r2SCAN run on rhombohedral CaY3Rh8 [R3m] finished: rigidity modulus = 63.9 GPa, Young's modulus = 169 GPa, negative ratio of transverse to axial strain = 0.32, crystallographic density Dx = 8.90 g/cm^3, hydrostatic bulk modulus = 159 GPa, universal anisotropic index = 0.30